At the vdW-DF2 level, Zn2MoO7Se (space group P21, #4) shows a cell volume V of 336.6 Å³, a number of formula units Z of 2 and a volume per atom of 15.30 Å³.
According to DFT (r2SCAN), Ta5Ga2C3 (space group R-3m) has a cell volume V (hexagonal axes) of 405.9 Å³, a number of atoms in the cell of 30 and a volume per atom of 13.53 Å³.
According to r²SCAN+rVV10, AuKCl3 (space group C2/m, #12) has a cell volume V of 544.4 Å³ and a number of atoms in the cell of 20.
At the PET-MAD-S 1.6 (machine-learned potential) level, CdLi2GeS2Te2 (space group Fmm2, #42) shows a cell volume V of 824.8 Å³ and a number of atoms in the cell of 32.
According to DFT-PBEsol, cubic cadmium sulfide (space group F-43m, #216) has a cell volume V (8 atoms) of 198.4 Å³.
At the r²SCAN+rVV10 level, DyTlI3Br (space group Pc, #7) shows a cell volume V (Z = 2) of 492.4 Å³.
According to DFT-PBEsol, CGe2Pb4Si (space group I-42m, #121) has a cell volume V (Z = 2) of 438.2 Å³.
At the r²SCAN+rVV10 level, Ba2ReO5(CN) (space group Pm) shows a cell volume V (10 atoms) of 173.2 Å³.
At the DFT (r2SCAN) level, Ba2SiSe5 (space group Cm, #8) shows a cell volume V of 497.7 Å³ and a number of formula units Z of 2.
At the OFR2 level, AlGa2NSb2 (space group I-4m2, #119) shows a cell volume V of 238.4 Å³ and a number of formula units Z of 2.
According to PET-OMat-S (machine-learned potential), Al2Ta (space group Cmmm, #65) has a cell volume V of 194.8 Å³ and a number of atoms in the cell of 12.
At the DFT-PBE level, PdUP (space group P63/mmc, #194) shows a cell volume V (Z = 2) of 114.4 Å³.
According to PET-OMat-S (machine-learned potential), TiSiC2 (space group P63mc, #186) has a cell volume V (8 atoms) of 95.40 Å³ and a volume per atom of 11.93 Å³.
At the optB86b-vdW level, Al2RhPt2Ru (space group P-4m2, #115) shows a cell volume V (Z = 1) of 101.4 Å³ and a volume per atom of 16.90 Å³.
At the mBEEF level, MgNb2Ru3 (space group P4/mmm) shows a cell volume V (6 atoms) of 92.38 Å³ and a volume per atom of 15.40 Å³.
At the rev-vdW-DF2 level, Ag2PF8 (space group C2/m, #12) shows a cell volume V (22 atoms) of 304.4 Å³.
According to r²SCAN+rVV10, MoCd24Hg7Te32 (space group P-42m, #111) has a cell volume V (64 atoms) of 2211 Å³.
According to rigid-ion Morse (force field), Zn2CaO3 (space group P63mc, #186) has a cell volume V of 165.0 Å³ and a number of formula units Z of 2.
At the r²SCAN+U+rVV10 level, RbMnNpBr6 (space group P-31c) shows a cell volume V (Z = 2) of 656.1 Å³ and a volume per atom of 36.45 Å³.
At the DFT (r2SCAN) level, Zn2PtBa (space group Cmcm, #63) shows a cell volume V of 374.1 Å³, a number of formula units Z of 4 and a volume per atom of 23.38 Å³.
At the DFT (r2SCAN) level, wurtzite HgTe (space group P63mc) shows a cell volume V (Z = 2) of 142.5 Å³.
At the DFT-PBEsol level, Al4InN2P3 (space group R3m, #160) shows a cell volume V (hexagonal axes) of 515.1 Å³ and a number of atoms in the cell of 30.
According to r²SCAN+SOC, Mo4Hf5 (space group P-3m1, #164) has a cell volume V of 169.1 Å³ and a number of formula units Z of 1.
At the MACE-MPA-0+D3(BJ) (machine-learned potential) level, Hf3ZrO8 (space group R-3m) shows a cell volume V (hexagonal axes) of 390.7 Å³ and a number of formula units Z of 3.
At the SevenNet-0 (machine-learned potential) level, ordered Mg0.5Hg0.5Te (space group Aem2, #39) shows a cell volume V of 1144 Å³, a number of atoms in the cell of 32 and a volume per atom of 35.74 Å³.
At the DFT (LDA) level, ReO2 (space group Pbcn) shows a cell volume V (12 atoms) of 121.1 Å³.
According to PET-OMat-S (machine-learned potential), YSH (space group P-6m2, #187) has a cell volume V (Z = 1) of 45.59 Å³.
At the PBE0 level, γ-copper(I) chloride shows a cell volume V of 161.1 Å³ and a number of atoms in the cell of 8.
At the rev-vdW-DF2 level, PtPd2Cs2Se4 (space group Fmmm, #69) shows a cell volume V of 1050 Å³ and a number of atoms in the cell of 36.
At the DFT-PBEsol level, PtNa2I6 (space group Fm-3m, #225) shows a cell volume V of 1303 Å³ and a number of atoms in the cell of 36.
According to DFT (r2SCAN), GaAlBe2Si2P6 (space group P1, #1) has a cell volume V of 214.1 Å³ and a number of formula units Z of 1.
At the PET-OMat-S (machine-learned potential) level, Au5Sn (space group F-43m, #216) shows a cell volume V (Z = 4) of 486.0 Å³ and a volume per atom of 20.25 Å³.